Task: estimate the r2SCAN+U result for Sr2FeRuO6 in C2/m, no. 12.
Answer: calculated density 5.89 g/cc

Q: What does DFT (r2SCAN) give for Nb in Fd-3m, no. 227?
A: The calculated density is 8.252 g/cc, the average nearest-neighbor distance is 2.862 Å, the lattice constant a is 7.656 Å and the shortest Nb nearest-neighbor distance is 2.707 Å.
Measurements on Nb (Im-3m) find a density of 8.57 g/cm³ (at STP).

Q: What does a learned potential give for amorphous 47.7Al2O3–26.6La2O3–9.2Ta2O5–16.5SiO2 (mol%)?
A: The mass density (ρ) is 4.666 g/cc, the number of atoms per unit volume is 73.417 atoms/nm³ and the mean cation coordination number is 5.299.

Task: estimate the DFT (r2SCAN) result for V2NbNi in P4/mmm, no. 123.
Answer: calculated density 7.601 g/cc, average nearest-neighbor distance 2.603 Å, lattice constant a 3.091 Å, unit-cell edge length c 5.795 Å and mean Ni-site bond distance (CN = 8) 2.582 Å

Q: What does DFT (r2SCAN) give for ordered Ba0.5Ca0.5NbO3 in P4/mmm, no. 123?
A: The calculated density is 5.747 g/cc, the average nearest-neighbor distance is 2.188 Å, the lattice constant a is 5.734 Å, the unit-cell edge length c is 4.035 Å and the mean Nb-site bond distance (CN = 6) is 2.024 Å.

Task: estimate the r2SCAN+U result for Sr4CoTiO8 in Cmmm, no. 65.
Answer: calculated density 5.33 g/cc

Q: What does DFT (r2SCAN) give for V2TeO7 in P2_13, no. 198?
A: The calculated density is 3.39 g/cc, the energy relative to competing phases is 47 meV per atom and the crystal binding energy relative to isolated atoms is 5.16 eV atom⁻¹.

Q: What does DFT (r2SCAN) give for ordered K1.5Na0.5Te2O5 in Pm, no. 6?
A: The calculated density is 3.516 g/cc, the average nearest-neighbor distance is 2.010 Å, the lattice constant a is 7.567 Å, the b-axis lattice constant is 5.774 Å and the mean first-shell distance ⟨R⟩ for the Te site is 1.863 Å.

Q: What does DFT (r2SCAN) give for MgRh5In4 in C2/m, no. 12?
A: The calculated density is 10.28 g/cc, the energy relative to competing phases is -4 meV per atom, the crystal binding energy relative to isolated atoms is 4.42 eV atom⁻¹ and the D(EF) is 0.18 per eV per atom.

Q: What does r2SCAN+U give for CuMn3O8 in R-3m, no. 166?
A: The calculated density is 4.50 g/cc.

Q: What does DFT (r2SCAN) give for Si2Se3 in P-31m, no. 162?
A: The calculated density is 3.47 g/cc, the energy relative to competing phases is 14 meV per atom and the crystal binding energy relative to isolated atoms is 3.84 eV atom⁻¹.

Q: What does r2SCAN+rVV10 give for BaGe3 in P63/mmc?
A: The calculated density is 5.78 g/cc, the energy relative to competing phases is 65 meV per atom, the crystal binding energy relative to isolated atoms is 4.02 eV atom⁻¹ and the D(EF) is 0.33 per eV per atom.